According to HSE06 with spin–orbit coupling, HgS (P63/m) has an a-axis Seebeck coefficient αa (undoped, T = 600 K) of -515 μV/K, an a-axis Seebeck coefficient αa (undoped, T = 900 K) of -385 μV/K, an intrinsic Seebeck coefficient along the c axis at 600 K of -83 μV/K and an intrinsic Seebeck coefficient along the c axis at 900 K of -64 μV/K.
According to r²SCAN+U, PaTaVO6 (P-31c, #163) has an energy above the hull (EAH) of 160 meV atom⁻¹, a ρ of 8.03 g/cm^3 and a ΔHf (incl. SOC) of -3.162 eV atom⁻¹.
At the phonons at Γ and the response to a field (r²SCAN+rVV10) level, NaInSe2 (R-3m, #166) shows a static dielectric constant εs (AMSET input) of 15.3 and an effective polar phonon energy of 27 meV.
According to r²SCAN, YbHfP2 (R-3m, #166) has an absorptive part of the interband relative permittivity at 3 eV of 10 and an absorptive part of the interband relative permittivity at 5 eV of 9.7.
According to r²SCAN with spin–orbit coupling, RbCu2I3 (Cmcm, #63) has a spin-splitting energy ΔE (VB) of 0.00 meV, a spin-splitting coefficient αVB of 0.00 eV Å, a spin-splitting energy ΔE (CB) of 0.00 meV and a coefficient α of the linear-in-k spin splitting in the conduction band of 0.00 eV Å.
At the r²SCAN level, La2C2F (C2/c) shows a resistivity–mean free path product along the worst axis of 470 ×10⁻¹⁶ Ω m².
At the r²SCAN level, SrIn5Al (P4/mmm, #123) shows an absorptive part of the interband relative permittivity at 3 eV of 10 and an absorptive part of the interband relative permittivity at 5 eV of 3.1.
According to HSE06, vanadium(III) oxide bromide (Pmmn, #59) has a computed smallest valence-to-conduction band separation at the same k-point of 2.94 eV.
At the r²SCAN level, Ti5Os4Be (P4/mmm, #123) shows an absorptive part of the interband relative permittivity at 3 eV of 32 and an absorptive part of the interband relative permittivity at 5 eV of 14.
According to r²SCAN, strontium fluorotitanate (R-3m, #166) (remark: without LO-TO splitting) has a maximum zone-center phonon frequency (no LO-TO splitting) of 633 cm-1.
At the r²SCAN level, PrZn11 (I41/amd) shows a K0 of 94 GPa.
At the r²SCAN level, ErCo3P2 (Pmmn, #59) shows an enthalpy of formation of -0.91 eV atom⁻¹.